PdAuTeO6 (No. 15); r2SCAN meta-GGA; electron effective mass at 19° from the normal to the ab plane: 0.84 m_e; electron m* at 19° relative to the a axis: 1.1 m_e; electron effective mass along [010]: 3.0 m_e
Lu(OH)2Br (No. 62); r2SCAN+rVV10; electron effective mass along [010]: 0.88 m_e; electron effective mass along a: 1.0 m_e; electron effective mass along the c axis: 1.6 m_e